First-principles data

Formula & Symmetry & System & Theory & Remark & Result \\
\hline
LiAl5Se8 & P-42m & - & r2SCAN+rVV10 & - & nearest neighbours (Al–Se) 2.36 Å; nearest neighbours (Li–Se) 2.51 Å \\
YAtCl2 & C2/m & - & r2SCAN shifted to the HSE06 gap with spin–orbit coupling & - & refractive index at long wavelengths 1.94; electronic permittivity 3.78; refractive index at 589 nm 2.02; birefringence at long wavelengths 0.150; birefringence at 589 nm 0.191; Abbe number 16 \\
Au6ZnGa & P-1 & - & DFT (r2SCAN) & - & mean Bader basin volume (Au) 19.7 Å³; mean Bader basin volume (Zn) 11.9 Å³; mean Bader basin volume (Ga) 12.5 Å³ \\
BaPtZn & P63/mmc & neutral Ba vacancy (site 2 of 2), 36-atom cell & DFT (r2SCAN) & - & mean outward shift of the defect site's first shell of neighbours -0.050 Å; largest shift of a host atom 0.264 Å \\
CsRb2CdF6 & P-1 & - & hybrid DFT (HSE06) & - & sizes of the largest moments within atomic spheres (F) 0.24 μB; sizes of the largest moments within atomic spheres (Cd) 0.22 μB \\
MgMnTi(PO4)3 & Cc & - & r2SCAN+U & - & energy above hull 24 meV/atom; density 3.17 g/cm³ \\
CaMgRuH6 & F-43m & - & r2SCAN shifted to the HSE06 gap & - & onset of direct absorption at 10 per μm 5.05 eV; direct absorption at 589 nm 0.00 per μm; efficiency of an ideal solar cell 0.5 μm thick by direct absorption 0.0 % \\
Sr4PN3 & Cm & - & HISS & doubtful: it relaxed to a cell whose proportions differ from the given one's by over 8% & calculated band gap 0.50 eV \\
Y6WO12(11-20)/hexagonal molybdenum disulfide (0001) interface & - & - & r2SCAN+rVV10 with HSE06 band edges & - & valence offset (film less substrate) -0.0334 eV; conduction offset (film less substrate) 2.94 eV \\
Pt2O3F2 & P-1 & - & DFT (r2SCAN) & - & net moment 0.01 μB/atom \\
Na2MnTiS4 & P2/m & element: Mn & r2SCAN+U (U by linear response) & - & band gap by r2SCAN+U, with its own U and no V 1.07 eV \\
diniobium nitride & R-3m & at 8 GPa & DFT (r2SCAN) & - & volume 13.2 Å³/atom \\
P-3m1 Co2AlSi2(11-20) on Fddd InOF(011) & - & - & r2SCAN+rVV10 & this method failed a lab check: work of separation & work of separation 1.58 J/m² \\
AuGeS & Pmn2_1 & - & DFT (r2SCAN) & - & shear modulus 21.5 GPa; Young's modulus 59.5 GPa; Poisson ratio 0.39; density 8.26 g/cm³; hydrostatic bulk modulus 86.7 GPa; universal anisotropy index 0.57 \\
Cu2InAlS4 & I-4 & Al vacancy & r2SCAN with HSE06 band edges & - & unpaired electrons (charge 0) 3; unpaired electrons (charge -1) 2; unpaired electrons (charge -2) 1; unpaired electrons (charge -3) 0.00 \\
zinc telluride & P6_3mc & - & r2SCAN+rVV10 & - & elastic constant (C11) 88.2 GPa; elastic constant (C12) 38.7 GPa; elastic constant (C13) 29.2 GPa; elastic constant (C33) 99.5 GPa; elastic constant (C44) 21.4 GPa \\